DFT results

formula  space group  system  theory  resistivity at 300 K [μΩ cm]  experiment
Mg4CuAg2  #166  -  DFT-PBEsol  7  -
WNb  #11  on the lattice of TaNb  DFT (r2SCAN)  10  -
Ca4Ni2RuC5  #5  -  DFT-PBEsol  103  -
Nb4AlC2As  #187  -  DFT (r2SCAN)  27  -
α-pentatantalum trisilicide  -  -  DFT (r2SCAN)  74  resistivity = 108 μΩ cm
SrLa2AlO  P4/mmm  -  DFT-PBEsol  32  -
LaPt2Ga  #166  -  DFT (r2SCAN)  21  -
Zr3NbN4  #25  -  DFT (r2SCAN)  29  -
Hg3Tl3S  #11  -  DFT (r2SCAN)  95  -
Cu3Au-type NbIr3  -  -  DFT (r2SCAN)  8  -
CaPdAuGa  #160  -  DFT (r2SCAN)  17  -
YCu4Al8  #139  -  DFT (r2SCAN)  14  -
Ca6Sn2ON  #225  -  DFT (r2SCAN)  36  -
MoCuAl  #74  -  DFT-PBEsol  39  -
ZrTi2Ru  P4/mmm  -  DFT (r2SCAN)  29  -
CaNiIn2  #63  -  DFT (r2SCAN)  15  -
V2CAl  R-3m  -  DFT-PBEsol  32  V2CAl (211 MAX phase, P63/mmc): resistivity = 25 μΩ cm (300 K)
YScB4  Pmma  2 + 2 superlattice  DFT (r2SCAN)  14  -
Y2Cu2In  #71  on the lattice of Y2Ir2In  DFT-PBEsol  39  -